Formula  Theory  Remark  Kubo-Greenwood resistivity at 300 K [μΩ cm]
amorphous Ni60B40  r²SCAN  a learned potential made the glass  168
amorphous Cu56Ca32B12  r²SCAN  a learned potential made the glass  159